First-principles data

Formula, Space group, Functional, Result
Al4P2AsSb, P-4m2, GFN1-xTB (tight binding), volume of the unit cell 177.5 Å³; number of formula units Z 1
TcKF5, C2/c, r2SCAN+rVV10, volume of the conventional unit cell (Z = 4) 412.7 Å³
InSH, Pm, r2SCAN+D3(BJ), unit-cell volume 133.3 Å³; number of formula units Z 2
SnZn2O4, Imma, DFT (r2SCAN), conventional cell volume 652.8 Å³; number of atoms in the cell 56
Ga4CO4, I-4, GFN1-xTB (tight binding), unit cell volume 253.5 Å³; number of atoms in the cell 18; volume per atom 14.08 Å³
FeSi, F-43m, DFT (PBEsol), cell volume V 132.8 Å³; number of atoms in the cell 8; volume per atom 16.60 Å³
K3N, P63/mmc, PET-OMat-S (machine-learned potential), volume of the conventional unit cell (8 atoms) 225.5 Å³
AlB2P3, Imm2, DFT (PBE), unit cell volume (12 atoms) 173.1 Å³; volume per atom 14.42 Å³
PtS2, R-3m, r2SCAN+D3(BJ), "cell volume (hexagonal axes, Z = 6) 344.0 Å³"
Zn2Mg2Se3Te, Cm, PET-OMAD-S (machine-learned potential), cell volume (16 atoms) 351.8 Å³
InZnPtZr, F-43m, DFT (PBEsol), cell volume (Z = 4) 280.6 Å³
SnBi2Se2Te2, R3m, DFT (LDA), conventional cell volume (hexagonal axes) 618.5 Å³; number of formula units Z 3
Ni3Mo, Pmmm, DFT (PBEsol), unit-cell volume (4 atoms) 46.19 Å³; volume per atom 11.55 Å³
Al6Ca4O12S, I-43m, r2SCAN+rVV10, cell volume 729.6 Å³; number of atoms in the cell 46
CdI2-type VCl2, -, vdW-DF3-opt2, cell volume (Z = 1) 60.45 Å³; volume per atom 20.15 Å³
Ga2Fe5Mn5, C2/m, DFT (r2SCAN), unit cell volume (24 atoms) 313.0 Å³; volume per atom 13.04 Å³
hexagonal CdSe, -, DFT (r2SCAN), volume of the conventional unit cell 115.5 Å³; number of formula units Z 2
WKRb2O3F3, Fmm2, DFT (r2SCAN), volume of the unit cell 718.4 Å³; number of atoms in the cell 40; volume per atom 17.96 Å³
Zr4N2SbS, P-6m2, vdW-DF, volume of the unit cell (8 atoms) 135.9 Å³
InIrNbLi, F-43m, DFT (PBEsol), cell volume 248.7 Å³; number of atoms in the cell 16
NiCaCl4, I4/mcm, hybrid DFT (HSE06), cell volume 540.8 Å³; number of atoms in the cell 24
AlAgY, Pnma, PET-OMat-S (machine-learned potential), volume of the conventional unit cell (Z = 4) 259.3 Å³; volume per atom 21.61 Å³
Na5CsO3, Cmc21, DFT (r2SCAN), volume of the conventional unit cell 576.0 Å³; number of formula units Z 4; volume per atom 16.00 Å³
ZnBeSeTe, R3m, DFT (PBEsol), unit cell volume (hexagonal axes) 265.7 Å³; number of atoms in the cell 12